Compound, Symmetry, Functional, Conventional cell volume [Å³], Number of formula units Z, Volume per atom [Å³]
In₃Bi₂, "P-3m1, no. 164", r2SCAN+rVV10, 160.2, 1, 32.03